Q: What does PBE give for WTiC2 in P-6m2?
A: The unit-cell volume is 48.20 Å³ and the number of atoms in the cell is 4.

Task: estimate the PBE result for Fe3CuSbP in Pmc21.
Answer: unit-cell volume (Z = 2) 161.5 Å³

Task: estimate the HSE12 result for La2NiSn in Pnma.
Answer: unit-cell volume 448.8 Å³, number of atoms in the cell 16 and volume per atom 28.05 Å³

Q: What does MACE-MPA-0 (machine-learned potential) give for TiWMn4 in P-3m1?
A: The unit-cell volume is 150.5 Å³ and the number of atoms in the cell is 12.

Q: What does PBE+D3(BJ) give for MoNbS2Se2 in P3m1?
A: The unit-cell volume is 114.7 Å³ and the number of formula units Z is 1.

Q: What does r²SCAN+rVV10 give for MoGa6Al7Sb6As7F in R3?
A: The unit-cell volume (hexagonal axes) is 2097 Å³ and the number of formula units Z is 3.

Task: estimate the r²SCAN result for Ni3Al2 in Fdd2.
Answer: unit-cell volume (40 atoms) 461.7 Å³

Task: estimate the r²SCAN result for MnF2 in Pa-3.
Answer: unit-cell volume (12 atoms) 142.9 Å³

Task: estimate the r²SCAN result for ZrHfO4 in I41/a.
Answer: unit-cell volume 267.0 Å³ and number of formula units Z 4

Q: What does r²SCAN give for BaNi2Sb2 in C2/m?
A: The unit-cell volume is 232.0 Å³, the number of formula units Z is 2 and the volume per atom is 23.20 Å³.

Task: estimate the LDA result for LiSrSb in Pnma.
Answer: unit-cell volume 307.5 Å³, number of atoms in the cell 12 and volume per atom 25.62 Å³

Task: estimate the r²SCAN+rVV10 result for NaCu2NbS4 in P-42m.
Answer: unit-cell volume 202.6 Å³ and number of formula units Z 1

Task: estimate the r²SCAN result for Nb3N4 in C2/m.
Answer: unit-cell volume (Z = 2) 163.4 Å³

Q: What does PET-OMat-S (machine-learned potential) give for Lu4Co2Sn5 in C2/m?
A: The unit-cell volume (Z = 2) is 496.1 Å³.

Task: estimate the PBE result for NaFe3O5 in P21.
Answer: unit-cell volume 262.8 Å³, number of formula units Z 2 and volume per atom 14.60 Å³

Q: What does r²SCAN+rVV10 give for B2TeF6 in P3121?
A: The unit-cell volume is 481.4 Å³ and the number of formula units Z is 3.

Q: What does PBEsol give for LaNd2SnO in P4/mmm?
A: The unit-cell volume is 118.2 Å³ and the number of atoms in the cell is 5.

Task: estimate the r²SCAN result for Lu6Os6Ga16Si in R3m.
Answer: unit-cell volume (hexagonal axes) 1502 Å³ and number of atoms in the cell 87

Task: estimate the rev-vdW-DF2 result for 2H-WS2 in P63/mmc.
Answer: unit-cell volume (6 atoms) 108.0 Å³

Q: What does r²SCAN+U give for RbNa2CeF6 in R3?
A: The unit-cell volume (hexagonal axes, Z = 3) is 498.9 Å³.

Task: estimate the r²SCAN result for Ag2TiSe3 in Imm2.
Answer: unit-cell volume (Z = 2) 311.5 Å³ and volume per atom 25.96 Å³

Q: What does vdW-DF3-opt2 give for CsSmGeSe4 in P212121?
A: The unit-cell volume is 862.7 Å³, the number of formula units Z is 4 and the volume per atom is 30.81 Å³.

Task: estimate the PBEsol result for B5AlSb6 in Cm.
Answer: unit-cell volume 470.9 Å³ and number of formula units Z 2

Task: estimate the r²SCAN+rVV10 result for TlAuS2 in P3121.
Answer: unit-cell volume 277.0 Å³ and number of formula units Z 3